Computed values

At the PET-OMat-S (machine-learned potential) level, Zn2Hg5Te7 in I-4m2, No. 119 shows a unit cell volume (28 atoms) of 971.9 Å³.
According to rVV10, HfSeTe in Pm has a unit cell volume of 347.1 Å³, a number of formula units Z of 4 and a volume per atom of 28.93 Å³.
At the MACE-MPA-0 (machine-learned potential) level, ZrAl2PbO6 in P-3m1, No. 164 shows a unit cell volume of 124.7 Å³ and a number of atoms in the cell of 10.
At the GGA-PBEsol level, AlIn2Sb3 in Cmmm, No. 65 shows a unit cell volume of 627.0 Å³, a number of formula units Z of 4 and a volume per atom of 26.13 Å³.
At the GGA-PBEsol level, ZnMg3S3Se in Pmm2, No. 25 shows a unit cell volume of 179.7 Å³, a number of formula units Z of 1 and a volume per atom of 22.47 Å³.
At the GGA-PBE level, Ta3N5 in Imm2, No. 44 shows a unit cell volume of 183.7 Å³ and a number of atoms in the cell of 16.
According to r²SCAN, ZnCu2O4 in I4_1/a, No. 88 has a unit cell volume (28 atoms) of 271.7 Å³.
At the GGA-PBEsol level, TlLi2AsSe2S2 in Fmm2, No. 42 shows a unit cell volume of 729.0 Å³ and a number of atoms in the cell of 32.
At the MACE-MPA-0 (machine-learned potential) level, CSi5 in P-6m2, No. 187 shows a unit cell volume (Z = 2) of 204.2 Å³ and a volume per atom of 17.02 Å³.
According to r²SCAN, AlHf2Si2 in C2/m, No. 12 has a unit cell volume of 165.9 Å³ and a number of atoms in the cell of 10.
At the MACE-MPA-0 (machine-learned potential) level, Pb2Ge3C in Cm, No. 8 shows a unit cell volume of 290.5 Å³ and a number of formula units Z of 2.
At the r²SCAN level, Be2YCsF8 in R32, No. 155 shows a unit cell volume (hexagonal axes, Z = 3) of 580.3 Å³.
According to PBE+D3(BJ), Sb2Se3 in Pnma, No. 62 has a unit cell volume of 526.9 Å³ and a number of formula units Z of 4.
According to r2SCAN+rVV10, La3SnS6 in Cmc21 has a unit cell volume (Z = 4) of 1061 Å³.
According to r2SCAN+rVV10, TlY2CuTe4 in Cmcm has a unit cell volume of 976.0 Å³ and a number of atoms in the cell of 32.
At the GGA-PBE level, WTaN2 in P-6m2, No. 187 shows a unit cell volume of 42.59 Å³ and a number of atoms in the cell of 4.